{"formula": "tetragonal CrCo₅As", "sg": "P4/mmm, no. 123", "xc": "WC", "remark": "doubtful", "density of states within about 0.4 eV of the Fermi level [states/eV per atom]": 1.050, "spin polarisation near the Fermi level [%]": -46.38, "largest spin moment on one atom [μB]": 1.147}
{"formula": "monoclinic Nb₂CoAl₄", "sg": "Cm, no. 8", "case": "spins alternating (001) planes", "xc": "r2SCAN", "density of states within about 0.4 eV of the Fermi level [states/eV per atom]": 0.413, "largest spin moment on one atom [μB]": 1.497, "energy relative to the ferromagnetic start [meV per Co atom]": 3.20}